Simulation summary

| formula | symmetry | theory | result |
|---|---|---|---|
| K$_{3}$Al$_{2}$H$_{9}$ | P6$_{3}$/mmc, no. 194 | r2SCAN | ab-plane hole mass 1.4 m₀; hole effective mass along the c axis 1.4 m₀ |
| OsO(PO$_{4}$) | C2/c, no. 15 | r2SCAN | hole effective mass along the c axis 0.24 m₀; hole effective mass along b 9.6 m₀; m$_{h}$* normal to the bc plane 16 m₀ |
| triclinic bismuth nickelate | - | r2SCAN+U | hole effective mass at 24° from [10−1] 3.0 m₀; hole effective mass at 14° from [101] 3.5 m₀; m$_{h}$* (15° from b*) 3.9 m₀ |
| NaCaBiBr6 | P-31c | r2SCAN+rVV10 | ab-plane hole mass 5.2 m₀; hole effective mass along the c axis 7.9 m₀ |
| Ba2Fe(HP2O7)(P2O7) | P1 | r2SCAN+U | m$_{h}$ at 17° to [001] 6.8 m₀; hole effective mass at 26 degrees from the direction perpendicular to the bc plane 8.2 m₀ |
| MgScInI6 | P312 | r2SCAN+rVV10 | ab-plane hole mass 0.80 m₀; hole effective mass along the c axis 0.46 m₀ |
| FrCuCl$_{4}$ | C2/c, no. 15 | r2SCAN+rVV10 | m$_{h}$* normal to the bc plane 8.5 m₀; hole effective mass along b 13 m₀; hole effective mass along the c axis 19 m₀ |
| K$_{2}$Fe(PO$_{4}$)$_{2}$ | P-3, no. 147 | r2SCAN+U | ab-plane hole mass 30 m₀; hole effective mass along the c axis 22 m₀ |
| Cs$_{2}$Al$_{2}$O(PO$_{4}$)$_{2}$ | P-1, no. 2 | r2SCAN | hole effective mass at 5° from [1−10] 6.7 m₀; hole effective mass at 26 degrees from the direction perpendicular to the bc plane 14 m₀; hole effective mass at 7 degrees from the direction perpendicular to the ab plane 48 m₀ |
| Rb2H2Se | C2/c | r2SCAN+rVV10 | effective mass of holes at 2° to the a-axis 4.3 m₀; hole effective mass along b 4.7 m₀; hole effective mass at 2 degrees from the direction perpendicular to the ab plane 5.6 m₀ |
| Ba$_{2}$VO$_{3}$F | Pmmn, no. 59 | r2SCAN+U | hole effective mass along b 2.1 m₀; hole effective mass along the a axis 3.3 m₀ |
| CaCd$_{2}$As$_{2}$ | P-3m1, no. 164 | r2SCAN | ab-plane hole mass 0.34 m₀; hole effective mass along the c axis 0.58 m₀ |